First-principles data

1. Ba4Bi2O in I4mm, O on Bi's site, site 2a at 0 0 0.53, in the growth that favours it most: r2SCAN+rVV10 with HSE06 band edges defect formation energy ΔHD,q (q = 0, EF = EV) 1.67 eV, defect formation energy ΔHD,q (q = -1, EF = EV) 3.04 eV